ScCo$_4$Sb$_2$ (space group P4$_2$/mnm)
functional: r²SCAN
nearest-neighbour spacing d(Co–Co): 2.38 angstrom
nearest-neighbour Co–Sb distance: 2.54 angstrom
nearest-neighbour Sc–Sb distance: 2.98 angstrom